Simulation summary

Calculations on GeNi₈Sn₂ (space group Immm) with DFT-r2SCAN yield a σ_abs/V for a small spherical nanoparticle in water at λ = 400–700 nm of 24 μm²/μm³ and a σ_abs/V for a small spherical nanoparticle in water at λ = 700–1350 nm of 5.4 μm²/μm³. Calculations on HfNbPdTi (space group P4mm) with DFT-r2SCAN yield an interband contribution to ε_2 at 3 eV of 13 and an interband contribution to ε_2 at 5 eV of 8.5. Calculations on In₂Sn₇ (space group P3̄1m) with DFT-r2SCAN yield a ρ of 7.20 g/cm3. With r2SCAN+rVV10, we obtain for Cu₂GaInTe₄ (space group I4̄) an rms atomic displacement of copper per Cartesian direction at 0 K of 0.052 Å, an rms atomic displacement of indium per Cartesian direction at 0 K of 0.042 Å, an rms atomic displacement of gallium per Cartesian direction at 0 K of 0.046 Å and an rms atomic displacement of tellurium per Cartesian direction at 0 K of 0.039 Å. With r2SCAN with HSE06 band edges, we obtain for a native O interstitial (Oᵢ) in MgO₈Zn₇ (space group P3m1) (under the most favorable growth conditions for the defect) (remark: further charges may be stable) a defect formation energy at mid-gap of 2.91 eV. Calculations on Cs4RuO4 (space group C2/m) with r2SCAN+rVV10 yield a Pugh ratio (K/G) of 2.44, a speed of longitudinal sound waves of 3.03 km s⁻¹, a transverse wave speed c_T of 1.56 km s⁻¹, an average sound speed v_avg of 1.75 km s⁻¹, a Θ_D of 181 K and a glass limit of κ_lat of 0.41 W m-1 K-1. Calculations on Ba₂Se₄Si (space group P2₁/m) (600 K) with r2SCAN+rVV10 yield a phonon thermal conductivity in the a direction inside one 100 nm grain of 0.41 W m-1 K-1, a grain-interior phonon thermal conductivity parallel to b at 100 nm grain size of 0.47 W m-1 K-1 and a c-axis κ_ph within one 100 nm crystallite of 0.46 W m-1 K-1. With anisotropic Eliashberg theory in PBEsol, we obtain for AlPrPt (space group P6̄2m) an anisotropic Eliashberg T_c of 0.8 K. Calculations on a F atom occupying a Te lattice site (F_Te) in Cu₂MgSnTe₄ (space group I4̄) (under the most favorable growth conditions for the defect) with r2SCAN+rVV10 with HSE06 band edges (remark: further charges may be stable) yield an E_f(q = +1, E_F = E_VBM) of 2.08 eV, an E_f(q = 0, E_F = E_VBM) of 2.43 eV and an E_f(q = -1, E_F = E_VBM) of 2.67 eV. With DFT-r2SCAN, we obtain for Ag₅Ba₂LaSSe₅ (space group Cm) ((010) biaxial strain, ε = -1%) a wavenumber of the lowest-lying optical phonon at the Brillouin zone centre (negative if imaginary) of 32.20 cm^-1, an average electronic part of the relative permittivity of 7.036 and an orientationally averaged refractive index in the long-wavelength limit of 2.653. Calculations on GaNiO₃ (space group P6₃/mmc) with CHGNet 0.3.0 (machine-learned potential) (remark: without LO-TO splitting) yield an ω_max(Γ) of 530 cm^-1. Calculations on GePt₂Ru₂Si₃ (space group Pm) with DFT-PBEsol yield a computed energy band gap of 0.00 eV. Calculations on AsP₂Ta₃ (space group P6̄m2) with DFT-HSE06 (remark: without LO-TO splitting) yield an ω_max(Γ) of 403 cm^-1. With SevenNet-0 (machine-learned potential), we obtain for CoLiRbSe₂ (space group I4̄m2) (remark: not the ground state) a B_0 of 21 GPa. Calculations on carbon disulfide (CS₂) (space group Pnma) with HSE06+D3 yield a volume of 29.8 Å3/atom. With DFT-r2SCAN, we obtain for La₂NiSn₄ (space group Amm2) an elastic stiffness C44 of 39.4 GPa, an elastic stiffness C55 of 43.8 GPa and an elastic stiffness C66 of 47.2 GPa. With DFT-PBEsol, we obtain for AuZn₂Zr (110) (space group F4̄3m) (t_film = 11.4 Å) a surface energy σ of 1.38 J/m^2. Calculations on B₂GaNSb₂ (space group P3m1) with SevenNet-0 (machine-learned potential) yield a volume of 16.9 Å3/atom. With PET-OMAD-S (machine-learned potential), we obtain for LiSnNO (space group Pmmn) (remark: without LO-TO splitting) an ω_max(Γ) of 685 cm^-1. With PET-MAD-S 1.6 (machine-learned potential), we obtain for CsZnTlCl4 (space group I4mm) a B_0 of 16 GPa. With DFT-r2SCAN, we obtain for Pt₂Zn₁₅Zr₂ (space group R3̄m) an ω_p of 3.33 eV, a root-mean-square Fermi velocity of 4.56 ×10⁵ m/s, a product of resistivity and mean free path of 22.8 ×10⁻¹⁶ Ω m², a smallest principal plasma frequency of 3.18 eV, a maximum Drude plasma frequency of 3.62 eV and an electrical resistivity times electron mean free path (ρ·λ) for transport along the best axis of 20.3 ×10⁻¹⁶ Ω m². Calculations on amorphous Ga19Te81 with r2SCAN with HSE06's shift (remark: a learned potential made the glass) yield a n(1550 nm) of 4.334. With DFT-r2SCAN, we obtain for Cr₂KLaO₈ (space group P2₁/c) an E(VB) − E(VB−1) of 0.00 eV. Calculations on the (011) surface of Ti3InO (space group Cmcm) with DFT-r2SCAN yield a surface energy σ of 1.78 J/m^2.